[r2SCAN] sulvanite Cu3NbTe4: volume of the unit cell (Z = 1) = 211.5 Å³